Computed values

Task: estimate the r2SCAN+U result for Hg-1223 (Hg1223).
Answer: cell volume (16 atoms) 238.6 Å³